Simulation summary

Task: estimate the r2SCAN result for YPdIn4 [Cmcm].
Answer: E_above_hull 35 meV atom⁻¹, E$_{coh}$ 3.51 eV per atom, density of states at the Fermi level 0.26 per eV per atom, bare Sommerfeld coefficient 3.66 mJ/(mol K²) and mass density 7.89 g/cm^3

Task: estimate the r2SCAN result for Sc$_{2}$Pd$_{3}$Al$_{9}$ [C2/c, No. 15].
Answer: E_above_hull 13 meV atom⁻¹, E$_{coh}$ 4.45 eV per atom, density of states at the Fermi level 0.32 per eV per atom, bare Sommerfeld coefficient 10.6 mJ/(mol K²) and mass density 4.77 g/cm^3

Task: estimate the r2SCAN result for Sc$_{4}$NiGe$_{3}$ [Pmm2, No. 25].
Answer: E_above_hull 118 meV atom⁻¹, E$_{coh}$ 4.83 eV per atom, density of states at the Fermi level 0.69 per eV per atom, bare Sommerfeld coefficient 12.96 mJ/(mol K²) and mass density 5.10 g/cm^3

Task: estimate the r2SCAN+U result for V3O5 [P-1].
Answer: C$_{v}$(50 K) 8.8 J/(mol K), C$_{v}$(100 K) 43.2 J/(mol K), C$_{v}$(200 K) 111.2 J/(mol K), C$_{v}$(298 K) 148.0 J/(mol K), C$_{v}$(600 K) 184.0 J/(mol K) and C$_{v}$(1000 K) 193.6 J/(mol K)

Task: estimate the r2SCAN result for NbMo [Cmmm, No. 65].
Answer: lowest optical-branch frequency at the BZ center (negative for an imaginary mode) 196.8 1/cm, direction-averaged CLTE at 300 K 5.779 ppm/K, average Grüneisen parameter at 300 K 1.653, heat capacity at 300 K under constant pressure 47.76 J/(mol K) and entropy (298.15 K) 59.02 J/(mol K)

Task: estimate the r2SCAN+rVV10, harmonic result for As$_{2}$TeSe$_{2}$ [P2$_{1}$/c, No. 14].
Answer: edge wavenumber ratio ν$_{high}$/ν$_{low}$ for the first gap in the r2SCAN lattice vibration spectrum (1 in the absence of a gap) 1.22, DFT-r2SCAN zero point energy 25.4 meV atom⁻¹ and r2SCAN vibrational entropy at 298 K 203.5 J/(mol K)

Task: estimate the r2SCAN result for ScHf$_{5}$N$_{6}$ [C2/m, No. 12].
Answer: vibrational contribution to the entropy at 50 K 17 J/(mol K), vibrational contribution to the entropy at 100 K 68 J/(mol K), vibrational contribution to the entropy at 200 K 169 J/(mol K), vibrational contribution to the entropy at 298 K 254 J/(mol K), vibrational contribution to the entropy at 600 K 438 J/(mol K) and vibrational contribution to the entropy at 1000 K 584 J/(mol K)

Q: What does r2SCAN+rVV10 give for InSbTe$_{2}$ [P4/mmm, No. 123]?
A: The E_above_hull is 86 meV atom⁻¹, the E$_{coh}$ is 2.82 eV per atom, the density of states at the Fermi level is 0.33 per eV per atom, the bare Sommerfeld coefficient is 3.16 mJ/(mol K²), the mass density is 6.72 g/cm^3 and the formation energy with SOC is -0.199 eV per atom.

Task: estimate the PBEsol+DMFT result for Pd$_{2}$SSe [P$\bar{4}$m2, No. 115].
Answer: Sommerfeld coefficient 0.932 mJ/(mol K²)

Q: What does r2SCAN+rVV10 give for KGdTe$_{2}$ [R$\bar{3}$m, No. 166]?
A: The vibrational contribution to the entropy at 50 K is 31.2 J/(mol K), the vibrational contribution to the entropy at 100 K is 79.6 J/(mol K), the vibrational contribution to the entropy at 200 K is 142.4 J/(mol K), the vibrational contribution to the entropy at 298 K is 180.8 J/(mol K), the vibrational contribution to the entropy at 600 K is 250.0 J/(mol K) and the vibrational contribution to the entropy at 1000 K is 300.8 J/(mol K).

As measured, PdSb2 (pyrite, Pa-3) has a density of 8.625 g/cm³ (298 K).
Task: estimate the r2SCAN result for PdSb$_{2}$ (palladium diantimonide) [Pnnm, No. 58].
Answer: E_above_hull 0.0 meV atom⁻¹, E$_{coh}$ 3.41 eV per atom, density of states at the Fermi level 0.42 per eV per atom, bare Sommerfeld coefficient 2.94 mJ/(mol K²), mass density 8.10 g/cm^3 and formation energy with SOC -0.342 eV per atom

Q: What does r2SCAN+rVV10 give for a-Zr$_{22}$Ti$_{8.2}$Ta$_{2.6}$O$_{67.1}$ (remark: a learned potential made the glass)?
A: The phonon entropy at 300 K is 2.19 k_B per atom and the energy of zero-point motion is 70.6 meV atom⁻¹.

Q: What does r2SCAN give for La$_{3}$Pt$_{8}$Al [R3m, No. 160]?
A: The E_above_hull is 111 meV atom⁻¹, the E$_{coh}$ is 6.10 eV per atom, the density of states at the Fermi level is 0.62 per eV per atom, the bare Sommerfeld coefficient is 17.5 mJ/(mol K²), the mass density is 14.11 g/cm^3 and the formation energy with SOC is -0.999 eV per atom.

Task: estimate the r2SCAN+U result for SrNi(SeO$_{4}$)$_{2}$ [R$\bar{3}$, No. 148].
Answer: C$_{v}$(50 K) 48 J/(mol K), C$_{v}$(100 K) 108 J/(mol K), C$_{v}$(200 K) 180 J/(mol K), C$_{v}$(298 K) 221 J/(mol K), C$_{v}$(600 K) 271 J/(mol K) and C$_{v}$(1000 K) 288 J/(mol K)

Q: What does r2SCAN give for Remeika phase Tb$_{3}$Co$_{4}$Sn$_{13}$ (remark: 4f levels left out)?
A: The E_above_hull is 40 meV atom⁻¹, the density of states at the Fermi level is 0.35 per eV per atom, the bare Sommerfeld coefficient is 16.8 mJ/(mol K²), the mass density is 8.75 g/cm^3 and the formation energy with SOC is -0.255 eV per atom.

Q: What does r2SCAN give for NiGe$_{2}$ (nickel digermanide) [Cmce, No. 64]?
A: The E_above_hull is 89 meV atom⁻¹, the E$_{coh}$ is 4.22 eV per atom, the density of states at the Fermi level is 0.37 per eV per atom, the bare Sommerfeld coefficient is 2.58 mJ/(mol K²) and the mass density is 7.62 g/cm^3.

Task: estimate the r2SCAN result for Bi-doped Cu$_{9}$In$_{4}$ (Bi on 8/16 In sites) (remark: it fails the test of stability).
Answer: volume change on formation from the elements -7.76 %, ΔH$_{f}$ 0.104 eV/atom and energy relative to the lowest-energy decomposition products 0.12 eV/atom

Task: estimate the PBEsol+DMFT result for Ti$_{2}$Cu$_{3}$ [P4/nmm, No. 129] ((001) in-plane biaxial strain of +3.6%, no out-of-plane cell relaxation).
Answer: Sommerfeld coefficient 14.125 mJ/(mol K²)

Q: What does PBEsol+DMFT give for TaCo [Pm$\bar{3}$m, No. 221] (in the VCo lattice)?
A: The Sommerfeld coefficient is 8.880 mJ/(mol K²).

Task: estimate the r2SCAN result for Cr$_{3}$FeNi$_{12}$ [P4/mmm, No. 123].
Answer: E_above_hull 23 meV atom⁻¹, E$_{coh}$ 4.45 eV per atom, density of states at the Fermi level 1.06 per eV per atom, bare Sommerfeld coefficient 40.2 mJ/(mol K²) and mass density 8.68 g/cm^3

Task: estimate the r2SCAN result for Sc$_{9}$Te$_{2}$ [Cmc2$_{1}$, No. 36].
Answer: E_above_hull 1 meV atom⁻¹, E$_{coh}$ 4.21 eV per atom, density of states at the Fermi level 0.69 per eV per atom, bare Sommerfeld coefficient 17.8 mJ/(mol K²), mass density 4.15 g/cm^3 and formation energy with SOC -0.502 eV per atom

Q: What does r2SCAN give for PdSO4 [P42/m]?
A: The vibrational contribution to the entropy at 50 K is 9.6 J/(mol K), the vibrational contribution to the entropy at 100 K is 28.8 J/(mol K), the vibrational contribution to the entropy at 200 K is 67.2 J/(mol K), the vibrational contribution to the entropy at 298 K is 100.8 J/(mol K), the vibrational contribution to the entropy at 600 K is 180.0 J/(mol K) and the vibrational contribution to the entropy at 1000 K is 249.0 J/(mol K).

Q: What does r2SCAN give for Zr$_{3}$Mn$_{2}$Ni$_{4}$ [P$\bar{1}$, No. 2]?
A: The E_above_hull is 33 meV atom⁻¹, the E$_{coh}$ is 5.02 eV per atom, the density of states at the Fermi level is 0.82 per eV per atom, the bare Sommerfeld coefficient is 17.37 mJ/(mol K²) and the mass density is 7.78 g/cm^3.

Experiment gives Ni (Fm-3m) a Sommerfeld coefficient of 7.02 mJ/(mol K²) (low temperature, low-temperature heat capacity).
Q: What does PBEsol+DMFT give for Ni (nickel) [R$\bar{3}$m, No. 166]?
A: The Sommerfeld coefficient is 23.18 mJ/(mol K²).

Task: estimate the PBEsol+DMFT result for RhPtO$_{2}$ [R$\bar{3}$m, No. 166].
Answer: Sommerfeld coefficient 1.096 mJ/(mol K²)

Task: estimate the r2SCAN result for FeSn$_{2}$ (iron distannide) [I4/mcm, No. 140].
Answer: E_above_hull 124 meV atom⁻¹, E$_{coh}$ 3.60 eV per atom, density of states at the Fermi level 0.18 per eV per atom, bare Sommerfeld coefficient 1.29 mJ/(mol K²), mass density 8.45 g/cm^3 and formation energy with SOC 0.128 eV per atom

Task: estimate the PBEsol+DMFT result for Hf$_{2}$Pt$_{2}$Co$_{2}$ZnGa [P$\bar{4}$m2, No. 115].
Answer: Sommerfeld coefficient 50.856 mJ/(mol K²)

Q: What does r2SCAN+rVV10 give for Ba$_{3}$AgBi$_{6}$Se$_{13}$ [P2$_{1}$/m, No. 11]?
A: The E_above_hull is 20 meV atom⁻¹, the E$_{coh}$ is 3.56 eV per atom, the density of states at the Fermi level is 0.23 per eV per atom, the bare Sommerfeld coefficient is 12.4 mJ/(mol K²), the mass density is 6.92 g/cm^3 and the formation energy with SOC is -0.871 eV per atom.

Task: estimate the PBEsol+DMFT result for NbRu$_{5}$PtAl$_{5}$ [I$\bar{4}$m2, No. 119].
Answer: Sommerfeld coefficient 9.71 mJ/(mol K²)

Q: What does r2SCAN give for MgCd$_{4}$Te$_{5}$ [I$\bar{4}$m2, No. 119]?
A: The lowest optical-branch frequency at the BZ center (negative for an imaginary mode) is 31.29 1/cm, the direction-averaged CLTE at 300 K is 4.062 ppm/K, the average Grüneisen parameter at 300 K is 0.423, the heat capacity at 300 K under constant pressure is 242.2 J/(mol K) and the entropy (298.15 K) is 463.4 J/(mol K).

Q: What does r2SCAN+rVV10 give for La$_{6}$ScTe$_{8}$ [R$\bar{3}$, No. 148]?
A: The E_above_hull is 86 meV atom⁻¹, the E$_{coh}$ is 5.02 eV per atom, the density of states at the Fermi level is 0.40 per eV per atom, the bare Sommerfeld coefficient is 14.2 mJ/(mol K²), the mass density is 6.35 g/cm^3 and the formation energy with SOC is -1.702 eV per atom.

Task: estimate the r2SCAN+rVV10 result for amorphous Al70Zr24Si6 oxynitride with 50% N (remark: a learned potential made the glass).
Answer: phonon entropy at 300 K 1.68 k_B per atom and energy of zero-point motion 87.4 meV atom⁻¹